Simulation summary

crystal, symmetry, case, functional, average Mössbauer isomer shift (IS) referenced to iridium metal [mm/s]
zirconium iridium bismuth arsenide Zr2Ir2BiAs, Pm, 193Ir Mössbauer resonance, r2SCAN, 0.28
Fe2Ir6Zn, P42/mnm, 193Ir Mössbauer spectrum, r2SCAN, 0.25
calcium magnesium iridium germanide Ca2MgIr3Ge4, P-4m2, 193Ir Mössbauer resonance, r2SCAN, 0.58